| compound | space group | method | remark | result |
|---|---|---|---|---|
| Cd4InGaO6 | P2/m | DFT (r2SCAN) | - | unit cell volume 157.5 Å³; number of formula units Z 1; volume per atom 13.12 Å³ |
| AgBaCoH6 | F-43m | DFT (r2SCAN) | - | unit cell volume (36 atoms) 400.5 Å³; volume per atom 11.12 Å³ |
| Ge6S2Te3Se | Cm | hybrid DFT (HSE06) | doubtful: it relaxed to a cell whose proportions differ from the given one's by over 8% | unit cell volume 600.5 Å³; number of formula units Z 2 |
| Ce2EuSi2S8 | Cc | DFT (r2SCAN) | - | unit cell volume 1268 Å³; number of formula units Z 4 |
| W2PSe4Cl3 | R3 | r2SCAN+rVV10 | - | unit cell volume (hexagonal axes, Z = 6) 1478 Å³ |
| AgCu2Al | F-43m | DFT-LDA | - | unit cell volume (Z = 4) 210.5 Å³; volume per atom 13.16 Å³ |
| bcc barium | - | DFT (r2SCAN) | - | unit cell volume (2 atoms) 130.6 Å³ |
| Ti2PdPtZn2In2 | P-4m2 | PET-OMat-S (machine-learned potential) | - | unit cell volume (Z = 1) 135.0 Å³ |
| ScZr2NiCu2Al3 | Amm2 | DFT (r2SCAN) | - | unit cell volume (Z = 2) 292.9 Å³ |
| Na2Bi2O2SSe | P4mm | BEEF-vdW | - | unit cell volume 160.6 Å³; number of formula units Z 1; volume per atom 20.07 Å³ |
| ordered HgSe0.75Te0.25 | R3m | CHGNet 0.3.0 (machine-learned potential) | - | unit cell volume (hexagonal axes) 773.3 Å³; number of atoms in the cell 24 |
| Sr3Ti2ZrO9 | P4/mmm | DFT (PBE) | - | unit cell volume 195.6 Å³; number of atoms in the cell 15 |
| Co3InC | Pm-3m | DFT (PBEsol) | - | unit cell volume (5 atoms) 53.99 Å³ |
| ErYO2(SeO4) | I41cd | r2SCAN+rVV10 | - | unit cell volume 882.7 Å³; number of formula units Z 8; volume per atom 12.26 Å³ |
| Rb2TaSbO6 | Fm-3m | DFT (r2SCAN) | - | unit cell volume (Z = 4) 520.4 Å³ |
| TiMoS2Te2 | P-6m2 | vdW-DF-cx | - | unit cell volume (6 atoms) 128.6 Å³ |
| LiAg2Al | Pm-3m | DFT (PBE) | - | unit cell volume (Z = 4) 255.2 Å³ |
| NiAs-type barium oxide | - | DFT-LDA | - | unit cell volume 77.01 Å³; number of formula units Z 2; volume per atom 19.25 Å³ |
| Pb3STe2 | C2/m | PET-OMat-S (machine-learned potential) | - | unit cell volume (12 atoms) 389.3 Å³ |
| Fe3Sn | Pmmn | DFT (r2SCAN) | - | unit cell volume 113.3 Å³; number of formula units Z 2 |
| Zr3S2Se4 | P-3m1 | r2SCAN+D3(BJ) | - | unit cell volume 221.1 Å³; number of atoms in the cell 9 |
| ZnSc2PbO6 | P-6m2 | MACE-MPA-0 (machine-learned potential) | - | unit cell volume (Z = 1) 130.1 Å³ |
| BiTa6O10(AsO4)5 | P1 | r2SCAN+rVV10 | - | unit cell volume 514.9 Å³; number of formula units Z 1 |
| MnCo6 | C2/m | DFT (PBEsol) | doubtful | unit cell volume 144.0 Å³; number of formula units Z 2 |